DFT results

Crystal; Theory; Result
Ba dopant in GaN; VASP (PBE+U); "trap energy measured from the top of the valence band 1.216 eV; energy barrier for hole capture 0.321 eV; log10(cp) -9.07 cm³/s; DLTS signal peak temperature Tp 579 K"
Ca in a 1000 nm thick Ga21In15N36 layer doped to 3 × 10¹⁶ cm⁻³; VASP (HSE06 on PBE+U geometries); "trap energy measured from the top of the valence band 0.4753 eV; log₁₀ of the current density under dark conditions -25.0 A/cm²"